{"formula": "Mo2Ta3", "sg": "R-3m", "case": "neutral vacancy on the Mo sublattice, Ta-rich case, periodic cell with 35 atoms", "xc": "DFT-HSE06", "remark": "doubtful: it includes the strain energy of another functional's geometry", "energy of formation [eV]": 3.18}